Simulation summary

| formula | space group | case | theory | result |
|---|---|---|---|---|
| Zr2MoGe2 | P4/mbm | (100) surface, 13.6 Å film | vdW-DF3-opt2 | work function 4.18 eV |
| ordered PtTe0.5Se0.5 | R3m | - | r2SCAN+rVV10 | electrons per atom (filled shells, Pt 5d) 8.8; band centre from the Fermi level (filled shells, Pt 5d) -3.43 eV; electrons per atom (filled shells, Te 5s) 1.9; band centre from the Fermi level (filled shells, Te 5s) -11.70 eV; electrons per atom (filled shells, Te 5p) 4.0; band centre from the Fermi level (filled shells, Te 5p) -3.65 eV |
| UIr2Zn20 | Fd-3m | - | DFT (r2SCAN) | formation energy -0.20 eV/atom |
| Ni9AlSn2 | P4/mmm | - | DFT (r2SCAN) | plasma frequency 1.90 eV; rms Fermi velocity 1.85 ×10⁵ m/s; resistivity times mean free path 29.6 ×10⁻¹⁶ Ω m²; lowest plasma frequency 1.45 eV; highest plasma frequency 2.09 eV; resistivity times mean free path along best axis 24.3 ×10⁻¹⁶ Ω m² |